First-principles data

tetragonal Ti4FeRh3 (P4/mmm)
functional: DFT-r2SCAN
mean-field ordering temperature: 786 K
Curie-Weiss temperature θCW: 786 K
total magnon bandwidth W_mag: 333 meV